Calculated properties

We ran PBEsol, with HSE06's band energies on 3C-SiC (space group F-43m) (carriers: electrons) and found that its μ_e (best axis, full e–ph matrix elements) is 2300 cm2/V·s, its n-type weighted mobility μ_n(m_d*/m_0)^(3/2) is 1200 cm2/V·s, its momentum relaxation time τ_m of electrons is 370 fs, its absolute value of the Seebeck coefficient S at n = 10¹⁸ cm⁻³ (n-type, same model) is 390 μV/K, its percentage of n-type resistivity due to acoustic-phonon scattering, rounded to the nearest 5% is 50 % and its electron density-of-states effective mass (HSE06) is 0.66 mₑ.